First-principles data

When Pt₂Co₅Fe₇ [Cmmm, #65] is calculated with MACE-MPA-0 (machine-learned potential), the unit cell volume (Z = 2) is 350.8 Å³.
We ran r2SCAN on Y₃RbS₄ [R3̄m, #166] and found that its unit cell volume (hexagonal axes, Z = 3) is 576.7 Å³ and its volume per atom is 24.03 Å³.